Simulation summary

## BaSiO3 (Pna21)
r²SCAN results
unit cell volume: 322.2 Å³
number of atoms in the cell: 20
volume per atom: 16.11 Å³

## Hf2CuAl (P3m1)
PBE results
unit cell volume (4 atoms): 74.87 Å³
volume per atom: 18.72 Å³

## Cu7Cd6 (I-43m, no. 217)
r²SCAN results
unit cell volume (52 atoms): 813.3 Å³

## cinnabar HgTe (P3121, no. 152)
r2SCAN+D4 results
unit cell volume (Z = 3): 188.9 Å³

## TiNiCu2 (F-43m, no. 216)
MS1 results
unit cell volume (16 atoms): 195.2 Å³

## Al6Sb5As (P-62m, no. 189)
OFR2 results
unit cell volume (Z = 1): 266.6 Å³

## B1 SrSe
HSE06+D3 results
unit cell volume (Z = 4): 233.8 Å³
volume per atom: 29.23 Å³

## RbAg (Pm-3m)
r²SCAN results
unit cell volume: 76.18 Å³
number of atoms in the cell: 2
volume per atom: 38.09 Å³